Calculations on the spinel CdSc2Se4(311) surface with r2SCAN+rVV10 yield a surface energy of 0.74 J/m2.
With DFT-r2SCAN, we obtain for the Rh5Ga2As(100) surface (Pbam, #55) (Rh-terminated, with Rh and Ga beneath) a surface energy of 1.79 J/m2.
Calculations on the (0001) surface of InSbSi2Te6 (R3) with r2SCAN+rVV10 yield a surface energy of 0.15 J/m2.
With r2SCAN+U, we obtain for the (01-12) surface of pyrophanite (manganese(II) titanate) a surface energy of 1.18 J/m2.